Crystal & Space group & Theory & Remark & Net magnetic moment [μB/formula unit] \\
\hline
Lu$_{2}$PuB$_{2}$ & P$\bar{6}$m2 & DFT (PBE) & - & 0.00 \\
CdHgMn2Te4 & P3m1 & AM05 & not the ground state & 10.01 \\
HfInBiSe & P3m1 & r²SCAN+rVV10 & - & 0.00 \\
Hf$_{3}$ON$_{3}$Cl & R$\bar{3}$m & DFT (r2SCAN) & - & 0.00 \\